DFT results

We ran rev-vdW-DF2 on PbTiCSn [P3m1] and found that its unit cell volume is 256.6 Å³ and its number of formula units Z is 3.
We ran PBE on CoNiSi2 [Pmc21] and found that its unit cell volume (Z = 2) is 95.65 Å³.